Calculated properties

Formula & Space group & Case & Functional & Result \\
\hline
AlAgSe$_{2}$ & Pna2$_{1}$, orthorhombic & temperature: 300 & Boltzmann equation in the hybrid HSE06 & orientationally averaged κ$_{ph}$ at room temperature from the BTE with HSE06 force constants 0.99 W/(m K); κ$_{L}$ along the lowest-κ direction at room temperature (HSE06, BTE) 0.83 W/(m K); max-to-min anisotropy ratio of the phonon thermal conductivity at room temperature from HSE06 BTE calculations 1.33; mean relative phonon linewidth at room temperature (BTE, HSE06) 3.97 %; relative weight of the Wigner coherence term in κ$_{lat}$ at room temperature (BTE with the HSE06 hybrid functional) 13.01 % \\
spinel Zr$_{2}$CuS$_{4}$ & - & - & r²SCAN & shear modulus G 34 GPa; modulus of elasticity 91 GPa \\
Co2FeRhSe6 & R3 & - & r²SCAN & nearest-neighbour bond length d(Co–Se) 2.35 Å; nearest-neighbour bond length d(Fe–Se) 2.41 Å; nearest-neighbour bond length d(Rh–Se) 2.45 Å \\
AgPm$_{2}$KS$_{4}$ & Cmcm, orthorhombic & - & r2SCAN+rVV10 & energy separation between the two highest valence bands 0.09 eV \\